{"compound": "TaNb4As5", "space_group": "C2/m", "method": "r2SCAN meta-GGA", "unit-cell volume (20 atoms) [Å³]": 367.4}